{"compound": "Ga₄NPSb₂", "space_group": "R3m", "method": "PBEsol", "cell volume V (hexagonal axes, 24 atoms) [Å³]": 525.1, "volume per atom [Å³]": 21.88}
{"compound": "hcp nickel", "method": "PBEsol", "cell volume V (2 atoms) [Å³]": 20.80}
{"compound": "Ga₃PAsSb", "space_group": "C222", "method": "r2SCAN", "cell volume V [Å³]": 570.5, "number of formula units Z": 4}
{"compound": "tetragonal WSi2", "space_group": "I4/mmm", "method": "PBE0", "cell volume V [Å³]": 80.04, "number of atoms in the cell": 6}
{"compound": "α-silver aluminate", "method": "PET-OMAD-S (machine-learned potential)", "cell volume V (hexagonal axes, 12 atoms) [Å³]": 131.6}
{"compound": "SrO₄I₂", "space_group": "Ccce", "method": "rVV10", "cell volume V [Å³]": 541.9, "number of atoms in the cell": 28}
{"compound": "Sc2In3AlN6", "space_group": "C2/m", "method": "PBEsol", "cell volume V (Z = 2) [Å³]": 273.9, "volume per atom [Å³]": 11.41}
{"compound": "CaFeScO4", "space_group": "P21/m", "method": "r2SCAN+U", "cell volume V [Å³]": 314.2, "number of formula units Z": 4}
{"compound": "cubic diamond (carbon)", "method": "optB86b-vdW", "cell volume V (8 atoms) [Å³]": 45.56}
{"compound": "AuVSe₃", "space_group": "Pm", "method": "r2SCAN+rVV10", "cell volume V (Z = 2) [Å³]": 241.2}
{"compound": "BiOS", "space_group": "I4/mmm", "method": "r2SCAN+rVV10", "cell volume V [Å³]": 223.4, "number of formula units Z": 4}
{"compound": "C₉H₄N₂O₄Pb", "space_group": "P2₁/c", "method": "r2SCAN+rVV10", "cell volume V (Z = 4) [Å³]": 813.6}
{"compound": "Mg₃AgGa₂Al₃", "space_group": "P6̄2m", "method": "vdW-DF3-opt1", "cell volume V [Å³]": 163.8, "number of atoms in the cell": 9}
{"compound": "Sr₃CaZn₂N₄", "space_group": "Amm2", "method": "MACE-MPA-0 (machine-learned potential)", "cell volume V [Å³]": 373.9, "number of formula units Z": 2, "volume per atom [Å³]": 18.69}
{"compound": "Au₂SbAsS₄", "space_group": "P1", "method": "OFR2", "cell volume V (Z = 1) [Å³]": 197.1}
{"compound": "Sr3Ag3In8", "space_group": "Immm", "method": "r2SCAN", "cell volume V [Å³]": 723.8, "number of atoms in the cell": 28}